DFT results

formula & space group & functional & result & measured \\
\hline
Ca1 Ga4 Mg8 & #139 & r2SCAN & hull distance 46 meV/atom; crystal binding energy relative to isolated atoms 2.26 eV/atom; DOS at EF 0.34 per eV per atom; γ_bare 10.5 mJ/(mol K²); ρ 3.14 g/cm^3 & - \\
Sc6MgHf2 & P-6m2 & r2SCAN & hull distance 58 meV/atom; crystal binding energy relative to isolated atoms 4.24 eV/atom; DOS at EF 0.67 per eV per atom; γ_bare 14.13 mJ/(mol K²); ρ 4.96 g/cm^3; heat of formation with spin-orbit effects included 0.044 eV/atom & - \\
La2Al2Se & R-3m & r2SCAN+rVV10 & hull distance 0.0 meV/atom; crystal binding energy relative to isolated atoms 4.97 eV/atom; DOS at EF 0.45 per eV per atom; γ_bare 5.30 mJ/(mol K²); ρ 5.11 g/cm^3 & - \\
Ti2In3 & P4/m & r2SCAN & hull distance 51 meV/atom; crystal binding energy relative to isolated atoms 3.52 eV/atom; DOS at EF 0.53 per eV per atom; γ_bare 6.25 mJ/(mol K²); ρ 7.36 g/cm^3 & - \\
Ag3 Br7 Mn1 & #8 & r2SCAN+U+rVV10 & hull distance 88 meV/atom; DOS at EF 0.54 per eV per atom; γ_bare 14.0 mJ/(mol K²); ρ 4.80 g/cm^3 & - \\
B1 Cl2 Hf2 & #166 & r2SCAN+rVV10 & hull distance 0.0 meV/atom; crystal binding energy relative to isolated atoms 6.08 eV/atom; DOS at EF 0.20 per eV per atom; γ_bare 2.40 mJ/(mol K²); ρ 7.85 g/cm^3; heat of formation with spin-orbit effects included -1.614 eV/atom & - \\
La3CrAl3Ge2 & P-62m & r2SCAN & hull distance 44 meV/atom; crystal binding energy relative to isolated atoms 4.39 eV/atom; DOS at EF 0.22 per eV per atom; γ_bare 4.77 mJ/(mol K²); ρ 5.60 g/cm^3 & - \\
Ge3 Ir1 La3 & #12 & r2SCAN & hull distance 30 meV/atom; crystal binding energy relative to isolated atoms 5.29 eV/atom; DOS at EF 0.64 per eV per atom; γ_bare 10.57 mJ/(mol K²); ρ 7.92 g/cm^3; heat of formation with spin-orbit effects included -0.924 eV/atom & - \\
Ba8 O18 Pt4 Y3 & #221 & r2SCAN & hull distance 1 meV/atom; crystal binding energy relative to isolated atoms 5.64 eV/atom; DOS at EF 0.41 per eV per atom; γ_bare 32.0 mJ/(mol K²); ρ 6.84 g/cm^3; heat of formation with spin-orbit effects included -2.543 eV/atom & - \\
Au2 Ge3 La2 & #63 & r2SCAN & hull distance 55 meV/atom; crystal binding energy relative to isolated atoms 4.55 eV/atom; DOS at EF 0.25 per eV per atom; γ_bare 4.20 mJ/(mol K²); ρ 9.42 g/cm^3; heat of formation with spin-orbit effects included -0.790 eV/atom & - \\
NaCl-type PrAs & - & r2SCAN+rVV10 & hull distance 0.0 meV/atom; DOS at EF 0.09 per eV per atom; γ_bare 0.42 mJ/(mol K²); ρ 6.42 g/cm^3 & density = 6.606 g/cm³ (NaCl type) \\
YScZn & Pnma & r2SCAN & hull distance 4 meV/atom; crystal binding energy relative to isolated atoms 3.49 eV/atom; DOS at EF 0.25 per eV per atom; γ_bare 1.77 mJ/(mol K²); ρ 4.79 g/cm^3 & - \\